First-principles data

monoclinic Cu5Al2B3S10 (C2, monoclinic); GGA-PBE; calculated least direct gap 1.99 eV
monoclinic CsTa(AsO4)2 (C2/m, monoclinic); HSE; calculated band gap 4.9 eV